First-principles data

Compound & Symmetry & Method & Result \\
\hline
CaNi2Zn3 & P6/mmm & r²SCAN & average QTAIM atomic volume of Ca 13.2 Å^3; average QTAIM atomic volume of Ni 15.7 Å^3; average QTAIM atomic volume of Zn 15.9 Å^3 \\
tetragonal NiPdPtCu & P4mm, No. 99 & r²SCAN & average QTAIM atomic volume of Ni 10.1 Å^3; average QTAIM atomic volume of Pd 15.4 Å^3; average QTAIM atomic volume of Pt 16.6 Å^3; average QTAIM atomic volume of Cu 10.7 Å^3 \\
orthorhombic CaLaNi4In2 & Pmm2, No. 25 & r²SCAN & average QTAIM atomic volume of Ca 13.9 Å^3; average QTAIM atomic volume of La 22.0 Å^3; average QTAIM atomic volume of Ni 14.8 Å^3; average QTAIM atomic volume of In 27.1 Å^3 \\
orthorhombic NiPd4Pt2 & Cmmm, No. 65 & r²SCAN & average QTAIM atomic volume of Ni 10.5 Å^3; average QTAIM atomic volume of Pd 14.8 Å^3; average QTAIM atomic volume of Pt 16.5 Å^3 \\